Zr2V4Fe3C3 (C2/c) by DFT-r2SCAN => total spin moment 0.00 μB/formula unit
cubic KCoF3 by RPBE (remark: in its own antiferromagnetic order) => total spin moment 0.00 μB/formula unit
PbHfO3 (R3c, no. 161) by DFT-r2SCAN => total spin moment 0.00 μB/formula unit
Sr2FeSb4 (C2, no. 5) by DFT-r2SCAN => total spin moment 0.00 μB/formula unit
ZnBe4Te5 (I-4) by r2SCAN+rVV10 => total spin moment 0.00 μB/formula unit
YCoIrGa2 (P4/nmm) by DFT-PBE => total spin moment 0.00 μB/formula unit
alpha-CoI2 by optB88-vdW (remark: in its own antiferromagnetic order) => total spin moment 0.00 μB/formula unit
LuSiBO5 (P2_1/c, no. 14) by DFT-r2SCAN => total spin moment 0.00 μB/formula unit
MnPtCu (Pmmm) by DFT-r2SCAN => total spin moment 0.01 μB/formula unit
MgMnPd6 (I4mm, no. 107) by DFT-r2SCAN => total spin moment 5.29 μB/formula unit
PuGeON (Pmmn, no. 59) by DFT-r2SCAN => total spin moment 4.98 μB/formula unit
TlV4O10 (C2/m, no. 12) by DFT-r2SCAN (remark: the magnetic order is undecided) => total spin moment 0.00 μB/formula unit
PdNi3 (Pmmm) by DFT-PBEsol (remark: another spin order may be lower) => total spin moment 2.29 μB/formula unit
CaPuIrO6 (P-31c, no. 163) by DFT-r2SCAN => total spin moment 0.00 μB/formula unit
Bi2SbTeI (R3m, no. 160) by rev-vdW-DF2 => total spin moment 0.00 μB/formula unit
Ra2GdOsO6 (Fm-3m) by DFT-r2SCAN => total spin moment 0.00 μB/formula unit